SrCaZrPbO6 in R3 was studied in r2SCAN, where its atomic volume equals 14.0 Å³/atom.
Within r2SCAN, Nb14WGe in Cmmm is found to have an EFG Vzz (W) of 23.4 ×10²¹ V/m², an EFG asymmetry (W) of 0.06, an EFG Vzz (Ge) of 3.70 ×10²¹ V/m², an EFG asymmetry (Ge) of 0.53, a modulus of the germanium nuclear quadrupole coupling e²Qq/h of 17.6 MHz and a max. NQR freq. (Ge) of 2.86 MHz.
Within PET-MAD-S 1.6 (machine-learned potential), CsRbAgBi intermetallic in Amm2 (remark: without LO-TO splitting) is found to have a maximum zone-center phonon frequency (no LO-TO splitting) of 163 cm⁻¹.
Within r2SCAN, the magnesium niobium oxide MgNb5O8 in P4/m is found to have an average Bader volume per Mg atom of 7.5 Å^3, an average Bader volume per Nb atom of 11.7 Å^3 and an average Bader volume per O atom of 13.4 Å^3.